Task: estimate the r2SCAN+rVV10 result for ordered Ba0.5Sr0.5PbI4 [P2/m, no. 10].
Answer: avg. Bader vol. (Ba) 29.5 Å3, avg. Bader vol. (Sr) 20.6 Å3, avg. Bader vol. (Pb) 27.2 Å3 and avg. Bader vol. (I) 55.3 Å3

Task: estimate the DFT-r2SCAN result for SnPbMgS3 [P3m1, no. 156].
Answer: conduction-band effective mass 0.31 m0